Simulation summary

1. NpRaO3 [Imma, No. 74]: r2SCAN+U ΔE_hull 0.0 meV/atom, ρ_calc 9.59 g/cm^3
2. RhMoV2 [Fm-3m, No. 225]: r2SCAN (remark: without LO-TO splitting) top zone-centre optical mode 236 1/cm
3. NiSe [R3m]: r2SCAN worst-axis resistivity scaling figure of merit ρ0 × λ 80.6 ×10⁻¹⁶ Ω m²
4. La5CoGa [C2/c]: r2SCAN net magnetic moment μ 0.03 μB per atom
5. Sb2TeS2 [C2/m]: derived from AMSET without the carriers' screening of phonons (r2SCAN's bands fitted to HSE06's, with spin-orbit coupling), and from the phonons' Boltzmann equation (r2SCAN+rVV10) maximum n-type thermoelectric figure of merit at 600 K (κL scaled from 300 K) 0.365
6. In4N2PAs [I-4, No. 82], -1.5% (001) biaxial strain: optB88-vdW cell volume per atom 20.9 A^3/atom
7. Fe5Co4Ge [C2/m]: r2SCAN NN Fe–Co separation 2.43 Å, distance between nearest iron atoms 2.46 Å, NN Fe–Ge separation 2.48 Å
8. RuYO4 [P21/c, No. 14], (10-1) surface, top layer Y, then RuO, from the bulk band edges: HSE06 VBM depth below vacuum 6.27 eV
9. AlIn5P6 [Pmm2, No. 25], v_{P}^{0} center (site 3 of 4), periodic cell with 24 atoms: PBE0 (remark: doubtful) cell spin magnetic moment 0.499 μB, largest local magnetic moment (spin contribution) 0.060 μB
10. ZrCu2Sr2Se5 [C2/m, No. 12]: r2SCAN C11 79.9 GPa, C12 34.9 GPa, C13 40.9 GPa, C22 120 GPa, C23 25.8 GPa, C33 72.5 GPa
11. AuKF6 [R-3m, No. 166], (11-20) surface, top layer 2 F, then KAuF2, from the bulk band edges: r2SCAN surface electron affinity 6.84 eV
12. La5Sc4Pt4 [I4/m]: r2SCAN net magnetic moment μ 0.00 μB per atom
13. CuBa2LiAs2 [P-6m2, No. 187]: N12 enthalpy of formation -0.72 eV/atom
14. Sr2Ge3O8 [C2/m, No. 12]: r2SCAN electron effective mass along b 0.32 m_0, effective electron mass at 9° to the c direction 0.39 m_0, effective mass of conduction electrons along a direction inclined 9° to the reciprocal lattice vector a* 0.48 m_0
15. Mg2CdO3 [P-3m1], Fe on Mg's site, in the growth that favours it most: r2SCAN with HSE06 band edges charge-state +2 formation energy (EF at the VB maximum) -3.24 eV, charge-state +1 formation energy (EF at the VB maximum) -2.35 eV
16. W4AmKO12 [P4/mmm, No. 123]: r2SCAN+U NN W–O separation 1.92 Å, NN Am–O separation 2.71 Å, NN K–O separation 2.74 Å